a-SiBN (atomic ratio Si:B:N = 23:58:19, 2.611 g/cm3); r²SCAN+rVV10 (remark: a learned potential made the glass); Young's modulus (Y): 253.716 GPa; CN_avg: 4.560; avg. bond length: 1.823 Å; energy of formation ΔE_f: -0.114 eV per atom; pressure: -0.336 GPa
FeAlB (Pmma); r2SCAN meta-GGA; Young's modulus (Y): 284 GPa
amorphous Si47C30N17H6 at 2.497 g/cm³; r²SCAN+rVV10 (remark: a learned potential made the glass); Young's modulus (Y): 199.087 GPa; avg. bond length: 1.899 Å; energy of formation ΔE_f: -0.142 eV per atom; pressure: -9.580 GPa
a-SiC (atomic ratio Si:C = 39:61, 2.772 g/cm3); r²SCAN+rVV10 (remark: a learned potential made the glass); Young's modulus (Y): 286.541 GPa; avg. bond length: 1.841 Å; energy of formation ΔE_f: 0.356 eV per atom; pressure: -5.305 GPa
amorphous B76H24 at 2.136 g/cm³; r²SCAN+rVV10 (remark: a learned potential made the glass); Young's modulus (Y): 271 GPa; CN_avg: 6.17; avg. bond length: 1.767 Å; energy of formation ΔE_f: 0.131 eV per atom; pressure: 10 GPa